Calculated properties

Compound; Space group; Theory; Result
tetragonal NaInGeTe4; I-4, no. 82; r2SCAN+rVV10; "unit-cell volume 487.6 Å³; number of formula units Z 2"
monoclinic ordered In0.75Al0.25N; Cm, no. 8; DFT-r2SCAN; "unit-cell volume 227.2 Å³; number of atoms in the cell 16"
tetragonal Sr2HfTiO6; I4/m, no. 87; DFT-PBE; "unit-cell volume 261.5 Å³; number of formula units Z 2; volume per atom 13.08 Å³"
monoclinic Sr2PbO3; C2, no. 5; DFT-r2SCAN; "unit-cell volume 421.0 Å³; number of atoms in the cell 24"